Simulation summary

Task: estimate the r2SCAN+rVV10 result for trigonal Mo₂VSe₂S₄ [P3m1].
Answer: unit cell volume (Z = 1) 174.1 Å³

Task: estimate the HSE06 result for rhombohedral Bi₂ZnK₂Cs₂ [R3̄m].
Answer: unit cell volume (hexagonal axes, 21 atoms) 1062 Å³

Q: What does optB88-vdW give for tetragonal Ga₃AsBi₂ [I4̄m2]?
A: The unit cell volume (Z = 2) is 367.4 Å³.

Task: estimate the r²SCAN result for hexagonal NbTa₂N₃ [P6̄2m].
Answer: unit cell volume 68.46 Å³, number of atoms in the cell 6 and volume per atom 11.41 Å³

Task: estimate the PBEsol+U result for ramsdellite TiO₂ [Pnma].
Answer: unit cell volume (Z = 4) 140.3 Å³ and volume per atom 11.69 Å³

Task: estimate the r2SCAN+rVV10 result for rhombohedral Na₂SnS₆H₆ [R3̄].
Answer: unit cell volume (hexagonal axes) 791.5 Å³ and number of formula units Z 3

Task: estimate the r²SCAN result for rhombohedral ZrZnF₆ [R3̄].
Answer: unit cell volume (hexagonal axes, 24 atoms) 388.3 Å³

Task: estimate the HSE12s+SOC result for tetragonal Zn₅Hg₂Te₇ [I4̄m2].
Answer: unit cell volume 860.0 Å³, number of formula units Z 2 and volume per atom 30.71 Å³

Task: estimate the r²SCAN result for tetragonal Mo₃Nb₂Ge₃ [I4/m].
Answer: unit cell volume 500.8 Å³, number of formula units Z 4 and volume per atom 15.65 Å³

Task: estimate the r²SCAN result for Sr2Ga [Pnma].
Answer: unit cell volume (12 atoms) 430.9 Å³

Task: estimate the GGA-PBEsol result for monoclinic ordered In₀.₅Ga₀.₅N [Cm].
Answer: unit cell volume (24 atoms) 318.5 Å³

Q: What does rVV10 give for triclinic C₂₄H₁₈N₆ [P1̄]?
A: The unit cell volume (Z = 1) is 467.5 Å³.

Q: What does BEEF-vdW give for tetragonal Pd₂Au [I4/mmm]?
A: The unit cell volume (6 atoms) is 100.1 Å³.

Q: What does r2SCAN+U give for monoclinic FeLi₂SiO₄ [Pc]?
A: The unit cell volume is 166.7 Å³, the number of atoms in the cell is 16 and the volume per atom is 10.42 Å³.

Q: What does r2SCAN+D3(BJ) give for HfZrMoS6 [P312]?
A: The unit cell volume is 184.3 Å³ and the number of atoms in the cell is 9.

Q: What does r²SCAN give for rhombohedral Cu₂Ba₂Se₃ [R3̄m]?
A: The unit cell volume (hexagonal axes) is 552.5 Å³ and the number of formula units Z is 3.

Q: What does LDA give for tetragonal In₇PSb₆ [I4̄m2]?
A: The unit cell volume (28 atoms) is 904.6 Å³ and the volume per atom is 32.31 Å³.

Task: estimate the MACE-MPA-0 (machine-learned potential) result for hexagonal GaIn₂ScO₆ [P6̄m2].
Answer: unit cell volume 126.3 Å³ and number of formula units Z 1

Task: estimate the rev-vdW-DF2 result for trigonal Hf₃SnSe₂Te₆ [P3m1].
Answer: unit cell volume 348.9 Å³ and number of atoms in the cell 12

Task: estimate the r2SCAN+U result for orthorhombic Mo₂Tm₂O₇ [Cmc2₁].
Answer: unit cell volume 554.0 Å³ and number of formula units Z 4

Task: estimate the GGA-PBE result for orthorhombic InSc₅N₆ [Cmmm].
Answer: unit cell volume 283.2 Å³ and number of formula units Z 2

Task: estimate the r²SCAN result for tetragonal Al₄Co₃Ru [P4/mmm].
Answer: unit cell volume (Z = 1) 94.56 Å³ and volume per atom 11.82 Å³

Q: What does GGA-PBE give for trigonal MgS [P3m1]?
A: The unit cell volume is 369.9 Å³ and the number of formula units Z is 8.

Task: estimate the GGA-PBE result for rhombohedral Si₂GeSn [R3m].
Answer: unit cell volume (hexagonal axes) 299.0 Å³, number of formula units Z 3 and volume per atom 24.92 Å³

Q: What does AM05 give for monoclinic HgMg₄O₅ [C2/m]?
A: The unit cell volume is 211.7 Å³ and the number of formula units Z is 2.

Q: What does r²SCAN give for cubic IrScBa₂O₆ [Fm3̄m]?
A: The unit cell volume (Z = 4) is 540.4 Å³.

Task: estimate the PET-OMAD-S (machine-learned potential) result for tetragonal Sn₂RuPdLa [I4̄m2].
Answer: unit cell volume (10 atoms) 218.2 Å³ and volume per atom 21.82 Å³

Q: What does r²SCAN give for NiAs-type TiS?
A: The unit cell volume is 59.42 Å³ and the number of atoms in the cell is 4.

Q: What does r2SCAN+D4 give for NiSO4·H2O [C2/c]?
A: The unit cell volume is 336.6 Å³ and the number of formula units Z is 4.

Task: estimate the PET-OMAD-S (machine-learned potential) result for NaLiTeO4 [I-4].
Answer: unit cell volume 233.9 Å³ and number of atoms in the cell 14

Q: What does r²SCAN give for triclinic YbPSO₇ [P1]?
A: The unit cell volume (Z = 1) is 156.3 Å³.

Task: estimate the PET-OMat-S (machine-learned potential) result for monoclinic ThCdRb₂Se₄ [P2/m].
Answer: unit cell volume 258.8 Å³ and number of atoms in the cell 8